r2SCAN meta-GGA run on BiMgTaO5 [No. 61] finished: ΔE_f = -2.53 eV/atom
HSE06 hybrid DFT run on Hg3Mo2O9 [No. 11] finished: ΔE_f = -1.24 eV/atom
r2SCAN+rVV10 run on USn2Cl8 [No. 12] finished: ΔE_f = -1.63 eV/atom
r2SCAN+rVV10 run on Cd3ZnTe4 [P63mc] finished: ΔE_f = -0.51 eV/atom
r2SCAN+rVV10 run on C30H24CoN4O14 [No. 2] finished: ΔE_f = -0.33 eV/atom
r2SCAN meta-GGA run on Cs2Co3CuAs4 [C222] finished: ΔE_f = -0.33 eV/atom
r2SCAN meta-GGA run on Li5ScO4 [P2/m] finished: ΔE_f = -2.46 eV/atom
r2SCAN meta-GGA run on LiRhBi2 [No. 164] finished: ΔE_f = -0.32 eV/atom
r2SCAN+rVV10 run on orthorhombic ZnGeN2 [Pna21] finished: ΔE_f = -0.40 eV/atom
MS1 run on In5NAs2Sb2 [No. 160] finished: ΔE_f = 0.06 eV/atom
SevenNet-l3i5 (machine-learned potential) run on CaPtNiGa2 [No. 119] (remark: doubtful: it relaxed to a cell whose proportions differ from the given one's by over 8%) finished: ΔE_f = -0.61 eV/atom
r2SCAN+rVV10 run on CaAs2P [P-1] finished: ΔE_f = -0.69 eV/atom